formula, symmetry, method, result
HgPb2, "I4/mcm, tetragonal", SevenNet-l3i5 (machine-learned potential), volume of the unit cell (Z = 4) 362.9 Å³
WNi8Pt3, "Pm, monoclinic", r2SCAN, volume of the conventional unit cell 148.4 Å³; number of formula units Z 1
LiIrTe2, P63/mmc, vdW-DF3-opt2, volume of the conventional unit cell (8 atoms) 195.5 Å³
Ba4Fe3O9, "Cm, monoclinic", r2SCAN, unit cell volume (32 atoms) 493.1 Å³; volume per atom 15.41 Å³
InGaS2, R3m, HSE06+D3(BJ), unit-cell volume (hexagonal axes) 551.1 Å³; number of formula units Z 6
Sn2I3Br, "P-3m1, trigonal", r²SCAN+rVV10, unit-cell volume 471.0 Å³; number of formula units Z 2
YSc4N5, "Immm, orthorhombic", PBEsol, unit-cell volume (Z = 2) 236.6 Å³
CaSiN2, "P212121, orthorhombic", HSEsol, cell volume V (16 atoms) 193.3 Å³
YMg4Pd15, "P4/mmm, tetragonal", r2SCAN, cell volume V (20 atoms) 312.2 Å³
Sn2S3Se, "Imm2, orthorhombic", PBEsol, volume of the conventional unit cell 572.8 Å³; number of formula units Z 4
Ni5O8, "R-3m, rhombohedral", r²SCAN+U, "volume of the unit cell (hexagonal axes, Z = 3) 399.8 Å³"
Th2U2Hf5P10, P-1, r2SCAN, unit-cell volume (Z = 1) 408.7 Å³